## hexagonal Pt2IrSr6 (No. 189)
DFT (r2SCAN) results
unit cell volume: 271.7 Å³
number of formula units Z: 1

## cubic Sn3Au4Sc4Ge (No. 215)
DFT (r2SCAN) results
unit cell volume: 263.3 Å³
number of formula units Z: 1
volume per atom: 21.94 Å³